Mg4GaPb5 (space group P4/mmm) | r2SCAN meta-GGA | unit cell volume: 255.8 Å³ | number of formula units Z: 1
GaAl3P3As (space group Pm) | GFN1-xTB (tight binding) | unit cell volume: 173.4 Å³ | number of formula units Z: 1 | volume per atom: 21.67 Å³
cubic Laves phase LuAl2 | DFT (PBE) | unit cell volume (24 atoms): 465.7 Å³
cinnabar-type HgTe | PET-OMAD-S+D3(BJ) (machine-learned potential) | unit cell volume (Z = 3): 165.9 Å³
ZrNiAs (space group P63/mmc) | r2SCAN meta-GGA | unit cell volume (6 atoms): 95.88 Å³
Sc8Ru2ZnCd (space group I4/mmm) | PET-OMat-S (machine-learned potential) | unit cell volume: 503.2 Å³ | number of formula units Z: 2
K2As2SnS6 (space group P-3) | rev-vdW-DF2 | unit cell volume: 281.4 Å³ | number of atoms in the cell: 11
W2MoO9 (space group Cmmm) | MACE-MPA-0 (machine-learned potential) | unit cell volume (Z = 2): 375.3 Å³
ScNi2B2C (space group I4/mmm) | DFT (PBEsol) | unit cell volume: 118.5 Å³ | number of formula units Z: 2
TiSe (space group P-6m2) | DFT-LDA | unit cell volume (Z = 1): 32.16 Å³
KTi2ICl4 (space group C2/m) | r²SCAN+U | unit cell volume: 471.0 Å³ | number of atoms in the cell: 16 | volume per atom: 29.44 Å³
K2Lu3Zn6Ge4 (space group P-3m1) | r2SCAN meta-GGA | unit cell volume (Z = 1): 331.6 Å³
Sr3Ga2P4 (space group Pnnm) | r²SCAN+rVV10 | unit cell volume (Z = 2): 445.5 Å³
Si2GeSn (space group P-4m2) | PET-OMAD-S (machine-learned potential) | unit cell volume: 95.83 Å³ | number of formula units Z: 1 | volume per atom: 23.96 Å³
La3N2Cl3 (space group Cmcm) | r²SCAN+rVV10 | unit cell volume (32 atoms): 713.0 Å³ | volume per atom: 22.28 Å³
C4H2S4 (space group P1) | rev-vdW-DF2 | unit cell volume: 159.5 Å³ | number of atoms in the cell: 10
Sc6PtZn3 (space group P2_1/m) | r2SCAN meta-GGA | unit cell volume (20 atoms): 388.0 Å³
tetragonal rutile VO2 | BEEF-vdW | unit cell volume (Z = 2): 60.46 Å³
Li2GeTe3 (space group Imm2) | HSE06 hybrid DFT | unit cell volume (12 atoms): 362.1 Å³
HgMgSe2 (space group P3m1) | DFT (PBE) | unit cell volume (4 atoms): 118.1 Å³ | volume per atom: 29.53 Å³
K2ScIO6 (space group Fm-3m) | DFT (PBE) | unit cell volume (Z = 4): 526.4 Å³
CaGa2Se4 (space group I422) | PET-OMAD-S (machine-learned potential) | unit cell volume (14 atoms): 339.3 Å³
V3Te4 (space group R-3) | HISS | unit cell volume (hexagonal axes): 1049 Å³ | number of atoms in the cell: 42
Rh3Ni (space group Fmmm) | HSE06 hybrid DFT (remark: doubtful) | unit cell volume: 211.8 Å³ | number of atoms in the cell: 16 | volume per atom: 13.24 Å³